DFT results

Task: estimate the r²SCAN+D3(BJ) result for VSnS4 in P2/c (remark: doubtful: differences from other cells or methods may come from unequal k-meshes, smearings or other settings).
Answer: spin polarization ratio near the Fermi energy 87.14 %

Task: estimate the HSE06 hybrid DFT result for neutral Co_Al (next to 6 Al, 4 Co, 2 Ni and 2 Rh) in RhCo2Ni3Al6 in Amm2 (simulation box of 24 atoms).
Answer: spin polarization ratio near the Fermi energy 8.13 %, total spin moment per cell 8.228 μB and maximum site-projected spin moment 2.247 μB

Q: What does DFT-LDA give for the (010) surface of CoNiCu4 in Cm (3.7 Å film) (remark: doubtful)?
A: The spin polarization ratio near the Fermi energy is -53.87 %.

Q: What does r²SCAN-L give for Ni5AuIn2 in I4/mmm (remark: doubtful)?
A: The spin polarization ratio near the Fermi energy is -40.51 %.